r²SCAN gives the strontium cerium oxide Sr$_{2}$CeO$_{4}$ [Pbam, orthorhombic] (at 300 K) a κ$_{L}$,a of 5.5 W/mK, a κ$_{ph}$ ∥ b of 5.2 W/mK and a lattice thermal conductivity along the c axis of 8.1 W/mK.

r²SCAN+U predicts that the strontium manganese titanium oxide Sr$_{2}$MnTiO$_{6}$ [Fm$\bar{3}$m, cubic] (at 300 K) has a lattice thermal conductivity (k$_{L}$) of 10 W/mK, an isotopically pure lattice thermal conductivity of 10 W/mK, a κ$_{L}$ at 100 nm grain size of 8.1 W/mK, a lattice thermal diffusivity of 3.6 mm²/s, a ρc_v of 2.86 MJ/(m³ K) and a heat-capacity-weighted relative anharmonic linewidth (% of phonon frequency) of 2.2.